Computed values

Calculations on Y4GaTe2Se in P2/m with r²SCAN+rVV10 yield a distance to the convex hull of 5 meV per atom, an E$_{coh}$ of 5.06 eV atom⁻¹, a density of states at the Fermi energy of 0.35 per eV per atom, a bare Sommerfeld coefficient of 6.64 mJ/(mol K²), a mass per unit volume of 5.84 g/cm^3 and a formation energy per atom including spin-orbit coupling of -1.539 eV atom⁻¹.
Calculations on O$_6$RbScSe$_2$ in P6$_3$mc, no. 186 with r²SCAN, harmonic, at constant volume yield a constant-volume heat capacity at 298 K (r2SCAN, harmonic approximation) of 195 J/(mol K).
With PBEsol+DMFT, we obtain for MgSnTi$_2$ in P4/mmm, no. 123 a linear specific heat coefficient γ of 14.380 mJ/(mol K²).
With PET-OMAD-S (machine-learned potential), we obtain for AlIn$_3$Sb$_4$ in I$\bar{4}$2m, no. 121 a wavenumber of the lowest-lying optical phonon at the Brillouin zone centre (negative if imaginary) of 42.94 cm⁻¹, an α$_V$/3 (300 K) of 6.036 10⁻⁶/K, a mode-averaged Grüneisen parameter at room temperature of 0.652, a C$_P$(T = 300 K) of 191.52 J/(mol K) and an absolute entropy at 298.15 K of 333.36 J/(mol K).